At the GGA-PBE level, Cs2AgTaS4 (space group Fddd) shows a unit cell volume (64 atoms) of 2187 Å³.